r2SCAN+rVV10 with HSE06 band edges run on Fm-3m KBr(110) on I-42d CuGaS2(110) finished: VBM of the film relative to the substrate = -1.71 eV, CBM of the film relative to the substrate = 1.63 eV
r2SCAN run on orthorhombic BaNiSi in Cmce, No. 64 finished: formation energy per atom = -0.5 eV per atom
LDA run on monoclinic CdMnSe2 in Cm, No. 8, (001)-plane biaxial strain: +0.8% finished: net magnetization = 0.0 μB per atom
r2SCAN+U run on Na2VO(P2O7) in P21/c, (010) surface, ending in O over Na, from the bulk band edges finished: VBM depth below vacuum = 5.6 eV
vdW-DF2 run on CaGeBr4 in C2/m (remark: without LO-TO splitting) finished: highest-frequency Γ mode without LO–TO splitting = 209 cm⁻¹
r2SCAN+SOC run on Cu3Au-type TiPt3, point defect Re_Pt, 1-in-24 replacement finished: density of states within about 0.4 eV of the Fermi energy = 0.453 states/eV per atom
r2SCAN, against HSE06's band edges run on GaN, point defect Mn_Ga finished: donor energy level below the bottom of the conduction band = 1.84 eV, acceptor CTL w.r.t. VBM = 1.95 eV, depth of the deepest CTL from the closest band edge = 1.36 eV
r2SCAN run on orthorhombic ScZrPtZn in Pmmm, No. 47 finished: average Bader volume per Sc atom = 11.0 Å³, average Bader volume per Zr atom = 14.7 Å³, average Bader volume per Pt atom = 27.5 Å³, average Bader volume per Zn atom = 19.8 Å³
r2SCAN+rVV10 run on orthorhombic LiCuNpTe3 in Pmma, No. 51 finished: energy above the ground-state hull = 64 meV per atom, atomization energy per atom = 3.88 eV per atom, crystal density = 6.86 g/cm³
r2SCAN+rVV10 run on Cs2BaMnBr6 in P-3m1, on the lattice of Cs2SrMnBr6 finished: net magnetization = 0.5 μB per atom
G0W0+BSE run on Li8SnSiO8 in Amm2 finished: binding energy Eb of the lowest-energy direct exciton = 1.404 eV, energy of the first bright exciton = 5.588 eV, n_BSE(589 nm) = 1.671
r2SCAN+rVV10 run on Ac(100)/Pb2ZrTiO6(110) [perovskite (100)] stack finished: shortest nearest-neighbor distance across the interface = 2.63 Å, interface dipole Δ = 0.205 eV
r2SCAN+U run on triclinic V2(PO4)3 in P-1, No. 2 finished: square root of the a-axis mean-square displacement of V at 298 K = 0.067 Å, root-mean-square displacement of vanadium atoms along b at 298 K = 0.066 Å, 298 K rms displacement ⟨u_c²⟩^(1/2) of vanadium atoms = 0.070 Å, square root of the a-axis mean-square displacement of P at 298 K = 0.067 Å, root-mean-square displacement of phosphorus atoms along b at 298 K = 0.067 Å, 298 K rms displacement ⟨u_c²⟩^(1/2) of phosphorus atoms = 0.073 Å
r2SCAN run on monoclinic La2CoGa in P2_1/m, No. 11 finished: AFM–PM transition temperature TN = 288 K, Curie-Weiss temperature θCW = 181 K, highest magnon speed = 38 km/s
r2SCAN+rVV10 run on monoclinic Tl3Y2ScTe6 in C2/m, No. 12 finished: energy above the ground-state hull = 5 meV per atom, atomization energy per atom = 4.10 eV per atom, crystal density = 6.69 g/cm³, SOC-corrected formation energy = -1.145 eV per atom
r2SCAN+U run on LiNbO3-type NiTiO3 finished: elastic tensor component C11 = 334 GPa, elastic tensor component C12 = 148 GPa, elastic tensor component C13 = 133 GPa, elastic tensor component C33 = 295 GPa, elastic tensor component C44 = 76.5 GPa, elastic tensor component C14 = 8.9 GPa
r2SCAN+rVV10 run on rhombohedral La5BiAs4 in R-3m, No. 166 finished: minimum lanthanum–arsenic bond distance d_min = 3.09 Å, minimum lanthanum–bismuth bond distance d_min = 3.27 Å
PET-OMat-S (machine-learned potential) run on cubic TaCu2In in Fm-3m, No. 225, (110)-plane biaxial strain: +2% finished: average volume per atom = 16 Å3/atom
r2SCAN+rVV10 with HSE06 band edges run on tetragonal MgSnSb2 in I-42d, No. 122, point defect O_Sb, at the chemical potential limit most favorable to the defect finished: ΔHf (EF = E_VBM + Eg/2) = 2.95 eV
r2SCAN+rVV10 run on monoclinic Sr2(O2)F2 in C2/m, No. 12, (11-2) slab finished: surface energy γ = 0.7 J/m^2
SOGGA run on Ag4SnSe5, (001)-oriented slab, ca. 8 Å thick finished: vacuum work function = 4.8 eV
HSE06+SOC run on Y4N2Te2S in C2/m finished: intrinsic σ/τ at 900 K = 0.00084 ×10¹⁸ per Ω m s
PBEsol run on monoclinic Ti6Zn4AlCd in C2/m, No. 12 finished: density of states within about 0.4 eV of the Fermi energy = 0.999 states/eV per atom, spin polarization P close to the Fermi level = -3.61 %, G_Hill = 44.59 GPa, Hill-averaged Young's modulus = 118.8 GPa, highest zone-center phonon frequency of the computed cell = 335.6 cm⁻¹, maximum spin magnetic moment on a single atom = 0.186 μ_B
r2SCAN run on orthorhombic Ba3AgAu in Pnma, No. 62 finished: number of electrons in occupied 5p states per Ba atom = 6.0, normalized first moment of the occupied Ba 5p projected density of states about EF = -14.54 eV, number of electrons in occupied 4d states per Ag atom = 9.9, normalized first moment of the occupied Ag 4d projected density of states about EF = -4.84 eV, number of electrons in occupied 5d states per Au atom = 9.8, normalized first moment of the occupied Au 5d projected density of states about EF = -4.79 eV
HSE06 run on ZnTiSn(PO4)3 in R3c finished: largest sphere-integrated Ti moment magnitude = 0.71 μ_B
HSE06+SOC run on InAs0.3125P0.6875/InP on InAs0.3125P0.6875(001) finished: CBM of the second layer relative to the first layer = 0.148 eV, VBM of the first layer relative to the second layer = 0.118 eV, calculated Eg(first layer) = 1.007 eV, calculated Eg(second layer) = 1.273 eV
r2SCAN run on TmMn6Sn6 in P6/mmm finished: elastic tensor component C11 = 122 GPa, elastic tensor component C12 = 22.6 GPa, elastic tensor component C13 = 33.8 GPa, elastic tensor component C33 = 173 GPa, elastic tensor component C44 = 46.2 GPa
HSE06 run on gamma-TaON, point defect Co_Ta, 4i position, fractional coordinates 0.19, 0, 0.8 finished: ε(+1/0) − Ev = 0.46 eV, Ec − ε(+1/0) = 2.91 eV, ε(0/-1) − Ev = 0.80 eV, Ec − ε(0/-1) = 2.58 eV, ε(-1/-2) − Ev = 1.15 eV, Ec − ε(-1/-2) = 2.23 eV
PBEsol run on monoclinic TaSi4C5 in Cm, No. 8 finished: lowest Γ-point phonon frequency excluding acoustic modes (imaginary reported as negative) = 115.2 cm⁻¹
r2SCAN run on tetragonal CoScCrO4 in P4_122, No. 91 finished: crystal density = 4.75 g/cm³, formation energy ΔEcp relative to the most competing phases = 39 meV per atom, atomization energy per atom = 5.95 eV per atom
r2SCAN run on tetragonal MoFeIr6 in P4/mmm, No. 123, 193Ir Mössbauer spectrum finished: mean IS (vs. metallic Ir) = 0.46 mm/s
r2SCAN run on Nd2ThSi4 in Immm, (001) surface finished: H adsorption energy (r2SCAN) = -0.454 eV